- Ba3Al10TiO20 [C2/m]: DFT-r2SCAN largest ωLO among the polar modes 986 1/cm
- strontium hexaaluminate [P63mc]: DFT-r2SCAN largest ωLO among the polar modes 914 1/cm
- rubidium difluoroiodate [Pca21]: DFT-r2SCAN largest ωLO among the polar modes 858 1/cm